| crystal | symmetry | theory | remark | result |
|---|---|---|---|---|
| Na2GeSSe2 | Cmc21, No. 36 | PET-MAD-S 1.6 (machine-learned potential) | - | cell volume 656.3 Å³; number of atoms in the cell 24; volume per atom 27.35 Å³ |
| TmCuTe2 | P3m1, No. 156 | DFT-r2SCAN | - | cell volume (Z = 1) 110.2 Å³ |
| Pb2PdHgO4 | P4/mmm, No. 123 | DFT (LDA) | doubtful: it relaxed to a cell whose proportions differ from the given one's by over 8% | cell volume 131.3 Å³; number of formula units Z 1 |
| VMo2NbO8 | P2/m | PET-OMAD-S (machine-learned potential) | - | cell volume 128.2 Å³; number of atoms in the cell 12; volume per atom 10.68 Å³ |
| RbFeF6 | R-3m | DFT-r2SCAN | - | cell volume (hexagonal axes, 24 atoms) 364.2 Å³ |
| Na3TeCl7 | Cm | r²SCAN+rVV10 | - | cell volume (Z = 2) 599.7 Å³ |
| Ta4WHfC6 | P3m1, No. 156 | DFT-PBE | - | cell volume 135.6 Å³; number of atoms in the cell 12 |
| MnBe4Zn | F-43m, No. 216 | DFT-PBE | - | cell volume (24 atoms) 228.0 Å³; volume per atom 9.500 Å³ |
| Li2Cu2SeTe | P4mm, No. 99 | PET-OMAD-S (machine-learned potential) | - | cell volume 102.1 Å³; number of formula units Z 1; volume per atom 17.02 Å³ |
| zinc blende SnGe | - | GFN1-xTB (tight binding) | - | cell volume 226.2 Å³; number of formula units Z 4 |
| ZrI (zirconium monoiodide) | R-3m, No. 166 | r²SCAN+rVV10 | - | cell volume (hexagonal axes) 351.4 Å³; number of formula units Z 6; volume per atom 29.28 Å³ |
| wolframite-type MnMoO4 | P2/c | PBE+D3 | D3 may have made this false | cell volume 133.3 Å³; number of atoms in the cell 12 |
| Mg2Zn5O7 | R3m, No. 160 | DFT-PBEsol | - | cell volume (hexagonal axes, 42 atoms) 495.6 Å³ |
| ZrVSi2 | Pmmm, No. 47 | PET-OMat-S (machine-learned potential) | - | cell volume 62.47 Å³; number of atoms in the cell 4 |
| V5Cr4 | I4/mmm, No. 139 | DFT-PBEsol | - | cell volume (18 atoms) 216.6 Å³ |
| TiW2Tc | F-43m, No. 216 | DFT-r2SCAN | - | cell volume (Z = 4) 245.3 Å³ |
| SrSb2P | C2/m, No. 12 | r²SCAN+rVV10 | - | cell volume (16 atoms) 465.6 Å³; volume per atom 29.10 Å³ |
| Cs5Nb14O20 | I4/mmm | DFT-PBEsol | - | cell volume (78 atoms) 1194 Å³ |
| K2MgH3F | Immm, No. 71 | DFT-PBEsol | - | cell volume 215.1 Å³; number of formula units Z 2 |
| Co5BeGa4 | P4/mmm, No. 123 | DFT-r2SCAN | - | cell volume 110.7 Å³; number of formula units Z 1 |
| Ba3Ni4Ge4 | Immm, No. 71 | DFT-r2SCAN | - | cell volume (22 atoms) 477.2 Å³ |
| AlB3P4 | P-43m, No. 215 | DFT-PBEsol | - | cell volume 109.5 Å³; number of atoms in the cell 8; volume per atom 13.69 Å³ |
| ZrTi2Pd5 | I4/mmm, No. 139 | DFT-r2SCAN | - | cell volume 515.9 Å³; number of formula units Z 4 |
| MgHg3STe3 | Pmm2 | PET-OMAD-S (machine-learned potential) | - | cell volume 250.7 Å³; number of formula units Z 1 |
| MnFe6Pt2Ni | P4mm, No. 99 | DFT-PBEsol | doubtful | cell volume (10 atoms) 118.8 Å³; volume per atom 11.88 Å³ |
| brucite Mg(OH)2 | P-3m1 | HSEsol | - | cell volume (5 atoms) 38.80 Å³ |
| ordered Mg0.5Zn0.5S | P41212, No. 92 | DFT-PBE | - | cell volume 361.9 Å³; number of atoms in the cell 16 |
| La2MnFeO6 | R-3 | SevenNet-l3i5 (machine-learned potential) | - | cell volume (hexagonal axes) 374.8 Å³; number of atoms in the cell 30 |
| Lu3Co2Ga3 | Cmcm, No. 63 | r²SCAN+rVV10 | - | cell volume 578.6 Å³; number of atoms in the cell 32 |
| TiGeSi | Fdd2, No. 43 | DFT-PBE | - | cell volume 365.5 Å³; number of atoms in the cell 24 |
| Ba3Al2Si3 | Cmcm, No. 63 | DFT-r2SCAN | - | cell volume (Z = 4) 905.0 Å³ |
| SnCl3Br | Pmn21, No. 31 | r²SCAN+D3(BJ) | - | cell volume (Z = 2) 329.1 Å³; volume per atom 32.91 Å³ |